Calculated properties

crystal, symmetry, case, theory, remark, result, experimental value
CuSr, P63/mmc, -, vdW-DF-cx, -, ρ_calc 4.18 g/cm^3; energy relative to the most stable decomposition products -28 meV per atom; DOS(EF) 0.53 per eV per atom, -
BeCdO2, Pmc21, -, r2SCAN, -, ρ_calc 6.023 g/cm^3; average nearest-neighbor distance ⟨dNN⟩ 1.793 Å; lattice constant a 2.989 Å; cell length b 5.599 Å; unit cell dimension c 5.055 Å; minimum Cd–neighbor distance d_min 2.187 Å, -
Mo4Ru5Ag, C2/m, -, r2SCAN, -, ρ_calc 11.29 g/cm^3; average nearest-neighbor distance ⟨dNN⟩ 2.624 Å; lattice constant a 13.96 Å; cell length b 3.948 Å; unit cell dimension c 5.406 Å; angle between the a and c axes of the conventional cell 100.4 deg, -
B2Ba2CaSe4Te2, P-1, -, PBEsol, -, ρ_calc 4.785 g/cm^3; average nearest-neighbor distance ⟨dNN⟩ 2.310 Å; lattice constant a 6.914 Å; cell length b 7.074 Å; unit cell dimension c 7.516 Å; mean radius of the first coordination shell around the tellurium site 2.165 Å, -
NaBi2SbO6, Pa-3, -, r2SCAN+U, -, ρ_calc 7.13 g/cm^3; energy relative to the most stable decomposition products 8 meV per atom, -
AgBa2Mg2, C2/c, -, r2SCAN, -, ρ_calc 4.05 g/cm^3, -
I3RbTi, C2/m, -, r2SCAN+U+rVV10, -, ρ_calc 4.37 g/cm^3; formation energy per atom including spin-orbit coupling -1.274 eV/atom, -
amorphous Hf50La39Si11 oxynitride with 26% N, -, -, r2SCAN+rVV10, a learned potential made the glass, density d 7.57 g/cm^3, -
CuNi7, Fm-3m, -, r2SCAN, -, ρ_calc 9.29 g/cm^3; energy relative to the most stable decomposition products 28 meV per atom; atomisation energy per atom 4.53 eV/atom; DOS(EF) 1.11 per eV per atom, -
InSb, Pnnm, -, r2SCAN+rVV10, -, ρ_calc 5.61 g/cm^3; energy relative to the most stable decomposition products 93 meV per atom; atomisation energy per atom 2.83 eV/atom; DOS(EF) 0.00 per eV per atom, "InSb (F-43m): cohesive energy 523 kJ/mol; InSb (cubic, F-43m): density 5.78 g/cm³"
C4Co4Cu, I4/m, -, r2SCAN, -, ρ_calc 6.43 g/cm^3; energy relative to the most stable decomposition products 592 meV per atom; atomisation energy per atom 5.33 eV/atom; DOS(EF) 0.62 per eV per atom, -
MgSn6Sr3, R-3c, -, r2SCAN, -, ρ_calc 5.44 g/cm^3, -
Bi3S6Sb, C2/m, -, r2SCAN+D4, -, ρ_calc 5.83 g/cm^3, -
Au3Pt2Y, Imm2, -, r2SCAN, -, ρ_calc 15.9 g/cm^3, -
Cl6Ge2H4NTl, P21, -, r2SCAN+rVV10, -, ρ_calc 3.34 g/cm^3; atomisation energy per atom 3.22 eV/atom, -
CTi2, P-3m1, -, r2SCAN, -, ρ_calc 4.481 g/cm^3; average nearest-neighbor distance ⟨dNN⟩ 2.117 Å; lattice constant a 3.063 Å; unit cell dimension c 4.915 Å; avg. NN distance at the Ti site (3 neighbors) 2.117 Å, -
Cs2F10OSb2, P2/c, -, r2SCAN, elastically unstable, ρ_calc 4.42 g/cm^3, -
LaCu4Al2, Pnma, -, r2SCAN, -, ρ_calc 6.72 g/cm^3; energy relative to the most stable decomposition products 23 meV per atom; atomisation energy per atom 4.14 eV/atom; DOS(EF) 0.34 per eV per atom, -
Al2BaO4, Pnma, -, r2SCAN, -, ρ_calc 5.15 g/cm^3; atomisation energy per atom 5.95 eV/atom, Al2BaO4 (P63): density 3.99 g/cm³
"amorphous Ge–Te–Se (16 at.% Ge, 63 at.% Te and 21 at.% Se)", -, -, r2SCAN+rVV10, a learned potential made the glass, density d 5.21 g/cm^3, -
"amorphous In–Si–Te (11 at.% In, 21 at.% Si and 68 at.% Te)", -, -, r2SCAN+rVV10, a learned potential made the glass, density d 4.87 g/cm^3, -
amorphous HfMgLaOx (Hf:Mg:La = 76:19:5), -, -, r2SCAN+rVV10, a learned potential made the glass, density d 8.51 g/cm^3, -
"amorphous Hf-Al-Si-O-N (cation ratio Hf:Al:Si = 38:34:28, N/(N+O) = 0.12)", -, -, r2SCAN+rVV10, a learned potential made the glass, volumetric mass density 5.766 g/cm^3; modulus of elasticity 136.693 GPa; average cation coordination 4.973; average bond length 1.919 Å; ΔE_form -3.071 eV/atom, -
CdPSbSn, I212121, -, r2SCAN+rVV10, -, ρ_calc 5.40 g/cm^3; energy relative to the most stable decomposition products 44 meV per atom; atomisation energy per atom 2.85 eV/atom, -
MgSn3Sb3Te, Pm-3m, -, r2SCAN+rVV10, -, ρ_calc 6.37 g/cm^3; energy relative to the most stable decomposition products 185 meV per atom; atomisation energy per atom 2.97 eV/atom; DOS(EF) 0.51 per eV per atom, -
AgK2Sb, Cmcm, -, r2SCAN, -, ρ_calc 3.74 g/cm^3; energy relative to the most stable decomposition products -28 meV per atom; atomisation energy per atom 2.29 eV/atom, -
amorphous Si68Y20Al12 oxynitride with 31% N, -, -, a learned potential, -, volumetric mass density 3.228 g/cm^3; total atomic number density 77.993 atoms/nm³; mean coordination of the cations 4.515, -
Be2W, I4/mmm, -, r2SCAN, -, ρ_calc 10.37 g/cm^3; energy relative to the most stable decomposition products 445 meV per atom; atomisation energy per atom 5.07 eV/atom; DOS(EF) 0.34 per eV per atom, Be2W (P63/mmc): density 10.744 g/cm³ (X-ray density)
amorphous Sn52Si21W20Ga7 oxide, -, -, r2SCAN+rVV10, a learned potential made the glass, volumetric mass density 5.486 g/cm^3; modulus of elasticity 83.140 GPa; average cation coordination 5.101; average bond length 1.924 Å; ΔE_form -2.078 eV/atom, -
Sc4Zn3CuSn4, Imm2, -, r2SCAN, -, ρ_calc 6.475 g/cm^3; average nearest-neighbor distance ⟨dNN⟩ 2.752 Å; lattice constant a 4.532 Å; cell length b 13.23 Å; unit cell dimension c 7.823 Å; avg. NN distance at the Cu site (3 neighbors) 2.579 Å, -
Ba2GePd3Sn4, P-4m2, -, r2SCAN, -, ρ_calc 7.59 g/cm^3, -
Hf21C15Bi12O, P31m, no spin, r2SCAN, -, ρ_calc 11.91 g/cm^3; atomisation energy per atom 6.55 eV/atom; DOS(EF) 0.244 per eV per atom, -